Simulation summary

Task: estimate the r2SCAN meta-GGA result for Ca2Au17 (R-3m).
Answer: interband imaginary permittivity ε″ at 0.5 eV 116, interband imaginary permittivity ε″ at 0.75 eV 63, interband imaginary permittivity ε″ at 1 eV 34, interband imaginary permittivity ε″ at 1.25 eV 21, interband imaginary permittivity ε″ at 1.5 eV 18 and interband imaginary permittivity ε″ at 2 eV 7.5

Task: estimate the r2SCAN meta-GGA result for Ag3Ga6Al (P-3m1).
Answer: interband imaginary permittivity ε″ at 0.5 eV 206, interband imaginary permittivity ε″ at 0.75 eV 106, interband imaginary permittivity ε″ at 1 eV 67, interband imaginary permittivity ε″ at 1.25 eV 45, interband imaginary permittivity ε″ at 1.5 eV 35 and interband imaginary permittivity ε″ at 2 eV 27

Task: estimate the r²SCAN+rVV10 result for TaSe2 (C2/m).
Answer: interband imaginary permittivity ε″ at 3 eV 3.7 and interband imaginary permittivity ε″ at 5 eV 10

Task: estimate the r2SCAN meta-GGA result for AcRh2Sn (R-3m).
Answer: interband imaginary permittivity ε″ at 3 eV 13 and interband imaginary permittivity ε″ at 5 eV 6.0

Task: estimate the r2SCAN meta-GGA result for Sc2VIr5B2 (P4/mbm).
Answer: interband imaginary permittivity ε″ at 0.5 eV 19, interband imaginary permittivity ε″ at 0.75 eV 20, interband imaginary permittivity ε″ at 1 eV 18, interband imaginary permittivity ε″ at 1.25 eV 20, interband imaginary permittivity ε″ at 1.5 eV 23 and interband imaginary permittivity ε″ at 2 eV 26

Q: What does r2SCAN meta-GGA give for NiPtGa (P6_3/mmc)?
A: The interband imaginary permittivity ε″ at 0.5 eV is 40, the interband imaginary permittivity ε″ at 0.75 eV is 32, the interband imaginary permittivity ε″ at 1 eV is 33, the interband imaginary permittivity ε″ at 1.25 eV is 31, the interband imaginary permittivity ε″ at 1.5 eV is 24 and the interband imaginary permittivity ε″ at 2 eV is 22.

Q: What does r2SCAN meta-GGA give for Zr4InSnN2 (P-6m2)?
A: The interband imaginary permittivity ε″ at 0.5 eV is 60, the interband imaginary permittivity ε″ at 0.75 eV is 44, the interband imaginary permittivity ε″ at 1 eV is 34, the interband imaginary permittivity ε″ at 1.25 eV is 23, the interband imaginary permittivity ε″ at 1.5 eV is 19 and the interband imaginary permittivity ε″ at 2 eV is 21.

Q: What does r2SCAN meta-GGA give for Sr2Zn3Al4Sn (P-4m2)?
A: The interband imaginary permittivity ε″ at 0.5 eV is 45, the interband imaginary permittivity ε″ at 0.75 eV is 30, the interband imaginary permittivity ε″ at 1 eV is 20, the interband imaginary permittivity ε″ at 1.25 eV is 20, the interband imaginary permittivity ε″ at 1.5 eV is 19 and the interband imaginary permittivity ε″ at 2 eV is 29.

Q: What does r2SCAN meta-GGA give for Hf2Cu3Au (P4mm)?
A: The interband imaginary permittivity ε″ at 0.5 eV is 25, the interband imaginary permittivity ε″ at 0.75 eV is 23, the interband imaginary permittivity ε″ at 1 eV is 27, the interband imaginary permittivity ε″ at 1.25 eV is 26, the interband imaginary permittivity ε″ at 1.5 eV is 21 and the interband imaginary permittivity ε″ at 2 eV is 22.

Task: estimate the r2SCAN meta-GGA result for Y6Ru5Rh (Immm).
Answer: interband imaginary permittivity ε″ at 3 eV 9.2 and interband imaginary permittivity ε″ at 5 eV 10

Task: estimate the r2SCAN meta-GGA result for Y4NiSn8 (Pmm2).
Answer: interband imaginary permittivity ε″ at 0.5 eV 77, interband imaginary permittivity ε″ at 0.75 eV 48, interband imaginary permittivity ε″ at 1 eV 30, interband imaginary permittivity ε″ at 1.25 eV 26, interband imaginary permittivity ε″ at 1.5 eV 24 and interband imaginary permittivity ε″ at 2 eV 20

Task: estimate the r2SCAN meta-GGA result for Y3Zr3Rh9Si2 (P-62m).
Answer: interband imaginary permittivity ε″ at 3 eV 15 and interband imaginary permittivity ε″ at 5 eV 11

Task: estimate the r2SCAN meta-GGA result for Sc2NiRh (P4/mmm).
Answer: interband imaginary permittivity ε″ at 3 eV 9.1 and interband imaginary permittivity ε″ at 5 eV 12

Task: estimate the r2SCAN meta-GGA result for Ba3Mg7Ge4 (C2/m).
Answer: interband imaginary permittivity ε″ at 3 eV 15 and interband imaginary permittivity ε″ at 5 eV 4.7

Task: estimate the r2SCAN meta-GGA result for Sc2AgGa (Fm-3m).
Answer: interband imaginary permittivity ε″ at 3 eV 11 and interband imaginary permittivity ε″ at 5 eV 7.4

Q: What does r2SCAN meta-GGA give for Ba2Pd2Zn (C2/c)?
A: The interband imaginary permittivity ε″ at 3 eV is 9.2 and the interband imaginary permittivity ε″ at 5 eV is 4.5.